Calculated properties

Formula, Space group, Theory, Result
NaRaCuF₆, P312, r2SCAN shifted to the HSE06 gap, long-wavelength refractive index 1.52; electronic dielectric constant 2.31; 589 nm refractive index 1.54; Δn (long-wavelength limit) 0.010; Δn at 589 nm 0.012; V-number 28
Pb₃GeBr₆Cl₂, C2/m, r2SCAN+rVV10 shifted to the HSE06 gap, long-wavelength refractive index 2.23; electronic dielectric constant 4.97; 589 nm refractive index 2.36; Δn (long-wavelength limit) 0.085; Δn at 589 nm 0.106; V-number 11
Sr₂CePtO₆, C2/m, r2SCAN shifted to the HSE06 gap, long-wavelength refractive index 2.21; electronic dielectric constant 4.90; 589 nm refractive index 2.30; Δn (long-wavelength limit) 0.038; Δn at 589 nm 0.044; V-number 17
LiPaCS, R-3m, r2SCAN shifted to the HSE06 gap, long-wavelength refractive index 3.13; electronic dielectric constant 9.79; 589 nm refractive index 3.60; Δn (long-wavelength limit) 0.194; Δn at 589 nm 0.420; absorption threshold for vertical transitions at α = 1 μm⁻¹ 1.71 eV